Simulation summary

* Sc8AgAu3Hg2Al2 (space group No. 8): PET-MAD-S 1.6 (machine-learned potential) volume of the unit cell (Z = 2) 642.4 Å³
* LiBiS2 (space group No. 166): r2SCAN+D4 unit cell volume (hexagonal axes, 12 atoms) 254.3 Å³, volume per atom 21.19 Å³